DFT results

## Pd3CuZn2 [P4/mmm, no. 123]
r²SCAN results
Zn quadrupolar coupling magnitude: 2.58 MHz
max. NQR freq. (Zn): 0.774 MHz

## RbAg2IBr6 [P1]
r²SCAN+rVV10 results
I quadrupolar coupling magnitude: 2416 MHz
max. NQR freq. (I): 723 MHz